DFT results

formula & space group & method & elastic constant C44 [GPa] & Poisson's ratio (Hill average) & longitudinal speed of sound in a polycrystal [km/s] & transverse speed of sound in a polycrystal [km/s] & elastic Debye temperature [K] & experiment \\
\hline
γ-TiAl & P4/mmm, no. 123 & PET-OMAD-S (machine-learned potential) & 109.6 & 0.255 & 6.952 & 3.987 & 525.7 & TiAl (γ, P4/mmm): Poisson's ratio = 0.238 \\